Calculated properties

SiS2, freestanding sheet, 180°-twisted bilayer with S directly above non-interfacial S | r2SCAN+D3(BJ) | interlayer binding energy of the bilayer: 0.302 J m-2